Calculated properties

formula  symmetry  theory  Voigt–Reuss–Hill shear modulus [GPa]  Young's modulus (Voigt–Reuss–Hill average) [GPa]  elastic modulus C11 [GPa]  elastic modulus C12 [GPa]  elastic modulus C13 [GPa]  elastic modulus C33 [GPa]
trigonal AlHgSF  P3m1, trigonal  PET-MAD-S 1.6+D3(BJ) (machine-learned potential)  7.73  20.51  64.44  19.70  4.63  21.59
tetragonal GaCu2Pd  P4/mmm, tetragonal  MACE-MPA-0 (machine-learned potential)  49.02  131.6  170.9  129.2  115.3  189.8